r2SCAN run on ScHf4N4 (I4/m) (remark: metallic, and in good metals electrons carry most of the heat) finished: Debye velocity vD = 3.83 km s⁻¹, maximum sound velocity over all directions = 6.45 km s⁻¹, minimum sound velocity over all directions = 3.27 km s⁻¹, polycrystalline acoustic impedance = 69.0 MRayl, Cahill minimum thermal conductivity κ_min at 300 K = 1.11 W/(m·K)